DFT results

With HSE, we obtain for monoclinic FeRe2O8 in C2/m a calculated layer band gap of 2.25 eV. Calculations on orthorhombic CoCrSe2 in Pmm2 with r²SCAN+rVV10 yield a calculated layer band gap of 0.00 eV and a calculated layer gap of one spin of 1.83 eV. Calculations on rhombohedral PaOI in R-3m with HSE yield a calculated layer band gap of 0.85 eV. Calculations on orthorhombic LuTe3 in Cmcm with r²SCAN+rVV10 yield a calculated layer band gap of 0.00 eV. Calculations on BaSe2 in I41/amd with HSE yield a calculated layer band gap of 2.45 eV. With HSE, we obtain for ZnCr2F12 in P-1 a calculated layer band gap of 2.89 eV. With HSE, we obtain for triclinic C2H2CuN3 in P-1 a calculated layer band gap of 3.92 eV. With r²SCAN+rVV10, we obtain for Ni2Te2BrCl in Pmm2 a calculated layer band gap of 0.00 eV.